DFT results

Formula  Space group  System  Method  Remark  Result  lab value
Sr-Ag-Bi compound Sr$_2$AgBi  P4/mmm  P4/mmm starting geometry (form 2)  DFT-HSE06  -  average DOS within approximately ±0.2 eV of the Fermi level 0.229 states/eV per atom; mean magnitude of the group velocity on the Fermi surface 6.855 10⁵ m/s  -
In4Sb3Se  Cmmm  -  AM05  -  average DOS within approximately ±0.2 eV of the Fermi level 0.513 states/eV per atom  -
PuSe2  P4/nmm  +0.5% biaxial strain in the (001) plane  DFT (LDA)  -  average DOS within approximately ±0.2 eV of the Fermi level 2.284 states/eV per atom; spin polarization ratio near the Fermi energy 93.07 %; largest on-site spin moment 4.831 μB  -
PbSi3  C2/m  -  DFT-PBEsol  -  average DOS within approximately ±0.2 eV of the Fermi level 0.120 states/eV per atom  -
Co2NiIn2  R3m  -  DFT-r2SCAN  -  average DOS within approximately ±0.2 eV of the Fermi level 0.615 states/eV per atom; spin polarization ratio near the Fermi energy -56.64 %; largest on-site spin moment 1.850 μB  -
CoTi3Cu4  P4mm  -  DFT-PBEsol  -  average DOS within approximately ±0.2 eV of the Fermi level 1.033 states/eV per atom  -
KReF$_6$ (potassium rhenium fluoride)  Fm$\bar{3}$m  uniaxially strained by +3% along [110], zero transverse strain  DFT-PBEsol  doubtful: the average over energy may be far from the value at the Fermi level itself, and can even change the other way  average DOS within approximately ±0.2 eV of the Fermi level 1.023 states/eV per atom  -
HfNbCu  P4/nmm  on the lattice of HfMoCu  DFT-PBEsol  -  average DOS within approximately ±0.2 eV of the Fermi level 0.747 states/eV per atom  -
Ta-Pt-Pd compound Ta$_2$PtPd  Amm2  -  WC  -  average DOS within approximately ±0.2 eV of the Fermi level 1.023 states/eV per atom; mean magnitude of the group velocity on the Fermi surface 3.256 10⁵ m/s  -
ZrNbSe$_4$ (zirconium niobium selenide)  P2/m  uniaxially strained by +3% along [001], zero transverse strain  rev-vdW-DF2  -  average DOS within approximately ±0.2 eV of the Fermi level 0.461 states/eV per atom; strain energy per atom 7.155 meV atom⁻¹; uniaxial stress (+ tensile, − compressive) 3.385 GPa  -
Mo-Pt compound MoPt$_3$  Pm$\bar{3}$m  (001) biaxial strain, ε = -1.5%  DFT-r2SCAN  -  average DOS within approximately ±0.2 eV of the Fermi level 0.687 states/eV per atom; spin polarization ratio near the Fermi energy 68.21 %; largest on-site spin moment 1.665 μB  -
SbSO  I4/mmm  uniaxial strain ε = -1% along [110]  r2SCAN+D3(BJ)-ATM+SOC  -  average DOS within approximately ±0.2 eV of the Fermi level 0.059 states/eV per atom; strain energy per atom 1.142 meV atom⁻¹; uniaxial stress (+ tensile, − compressive) -2.104 GPa  -
La-Rh-Ni-Al compound LaRhNiAl$_2$  P4/nmm  (1 0 0) face, t$_{film}$ = 6.4 Å  BEEF-vdW  doubtful  average DOS within approximately ±0.2 eV of the Fermi level 0.774 states/eV per atom  -
SrCu$_2$Ge$_2$ (strontium copper germanide)  I4/mmm  -  AM05  -  average DOS within approximately ±0.2 eV of the Fermi level 0.310 states/eV per atom  -
ScRh4In3  R-3m  +4.5% shear strain between [1-100] and [0001]  DFT-PBEsol  doubtful: the average over energy may be far from the value at the Fermi level itself, and can even change the other way  average DOS within approximately ±0.2 eV of the Fermi level 0.486 states/eV per atom  -
Mn-Co-Ga compound MnCo$_5$Ga$_4$  P4/mmm  (1 0 1) face, t$_{film}$ = 11.1 Å  r2SCAN+rVV10  doubtful: the run may have ended in a false, metastable or unconverged electronic or spin state  average DOS within approximately ±0.2 eV of the Fermi level 0.488 states/eV per atom; spin polarization ratio near the Fermi energy 13.90 %  -
Y-Co-Hg compound Y$_5$CoHg$_4$  P4/mmm  at 1 GPa  DFT-HSE06  -  average DOS within approximately ±0.2 eV of the Fermi level 0.506 states/eV per atom; spin polarization ratio near the Fermi energy 0.51 %; largest on-site spin moment 1.808 μB  -
Zr-Au-Ag compound Zr$_2$AuAg  I4/mmm  (1 0 0) face, t$_{film}$ = 6.3 Å  DFT-PBEsol  doubtful  average DOS within approximately ±0.2 eV of the Fermi level 1.229 states/eV per atom  -
Bi$_2$RuFeO$_6$ (bismuth ruthenium iron oxide)  R$\bar{3}$m  -  rSCAN  -  average DOS within approximately ±0.2 eV of the Fermi level 0.294 states/eV per atom; spin polarization ratio near the Fermi energy -100 %; largest on-site spin moment 3.958 μB  -
Rh-Co compound Rh$_3$Co$_5$  Pmm2  -  DFT-r2SCAN  -  average DOS within approximately ±0.2 eV of the Fermi level 0.814 states/eV per atom; spin polarization ratio near the Fermi energy -49.61 %; largest on-site spin moment 2.032 μB  -
Pt-Cu-Ga compound PtCuGa$_2$  I$\bar{4}$m2  -  DFT-HSE06  -  average DOS within approximately ±0.2 eV of the Fermi level 0.169 states/eV per atom; mean magnitude of the group velocity on the Fermi surface 10.89 10⁵ m/s; Voigt–Reuss–Hill shear modulus 38.10 GPa; polycrystalline Young's modulus (Hill) 105.2 GPa; stiffness matrix element C11 214.7 GPa; stiffness matrix element C12 127.3 GPa  -
Sc$_2$PtAl$_4$Ge$_2$ (scandium platinum aluminum germanide)  I4/mmm  -  MS-B86bl  -  average DOS within approximately ±0.2 eV of the Fermi level 0.374 states/eV per atom  -
β-tungsten diphosphide  -  +2% biaxial strain in (001), no Poisson relaxation  DFT-PBEsol  -  average DOS within approximately ±0.2 eV of the Fermi level 0.197 states/eV per atom; strain energy per atom 17.54 meV atom⁻¹; average in-plane normal stress (+ tensile, − compressive) 9.244 GPa  -
SrZnGa2Sn  Imm2  -  r2SCAN+SOC  -  average DOS within approximately ±0.2 eV of the Fermi level 0.189 states/eV per atom  -
Ge3Pb5  Fmm2  -  DFT-HSE06  -  average DOS within approximately ±0.2 eV of the Fermi level 0.173 states/eV per atom  -
Zr-Hf-Ga compound Zr$_2$HfGa$_5$  I4mm  -  DFT-r2SCAN  -  average DOS within approximately ±0.2 eV of the Fermi level 0.433 states/eV per atom  -
ZrNi$_2$Si$_2$ (zirconium nickel silicide)  I4/mmm  (110) biaxial strain, ε = -2.25%  DFT-PBEsol  -  average DOS within approximately ±0.2 eV of the Fermi level 0.569 states/eV per atom; strain energy per atom 14.58 meV atom⁻¹; average in-plane normal stress (+ tensile, − compressive) -7.815 GPa  -
Mn-Au compound MnAu$_2$  I4/mmm  -  BLYP  -  average DOS within approximately ±0.2 eV of the Fermi level 0.377 states/eV per atom; spin polarization ratio near the Fermi energy -18.06 %; largest on-site spin moment 3.923 μB  ordered moment 3.04 μB (tetragonal, for Mn, 290 K)
Zr3SnN  Cmcm  (100) surface, 6.9 Å film  r2SCAN+rVV10  -  average DOS within approximately ±0.2 eV of the Fermi level 0.707 states/eV per atom  -
TaPt4Al5  P4/mmm  -  r2SCAN-L  -  average DOS within approximately ±0.2 eV of the Fermi level 0.403 states/eV per atom  -
CoPtSi$_4$ (cobalt platinum silicide)  P4/mmm  at 9 GPa  HISS+SOC  -  average DOS within approximately ±0.2 eV of the Fermi level 0.183 states/eV per atom  -
ordered Zr$_{0.5}$Hf$_{0.5}$Zn$_2$  F$\bar{4}$3m  -  DFT-PBEsol  -  average DOS within approximately ±0.2 eV of the Fermi level 1.194 states/eV per atom; Voigt–Reuss–Hill shear modulus 62.33 GPa; polycrystalline Young's modulus (Hill) 159.6 GPa; stiffness matrix element C11 203.2 GPa; stiffness matrix element C12 80.33 GPa; stiffness matrix element C44 62.93 GPa  -